Calculated properties

GGA-PBE predicts that CaSn2Bi [P4/mmm] (wavelength: 633, thickness: 10) has a CIE 1976 a,b chroma of 7, a solar-weighted absorptance of a planar surface of 21 %, a daylight transmission through a film of thickness 10 nm of 25 % and a width of the spectral range with hyperbolic behavior of 0.00 eV. r²SCAN predicts that Zr3Pt [Pm-3n] (wavelength: 633, thickness: 10) has a CIE 1976 a,b chroma of 1, a solar-weighted absorptance of a planar surface of 33 %, a visible light transmittance of a film 10 nm thick of 14 %, a width of the spectral range with hyperbolic behavior of 0.00 eV, a variation of reflectance R with polarisation at 633 nm of 0 points and a volume-normalized absorption cross-section of a small spherical particle in water, averaged over λ = 400–700 nm of 13.1 μm² per μm³. GGA-PBE predicts that PtAlSi [F-43m] (wavelength: 633, thickness: 10) has a CIE 1976 a,b chroma of 13, a solar-weighted absorptance of a planar surface of 37 %, a daylight transmission through a film of thickness 10 nm of 58 % and a width of the spectral range with hyperbolic behavior of 0.00 eV.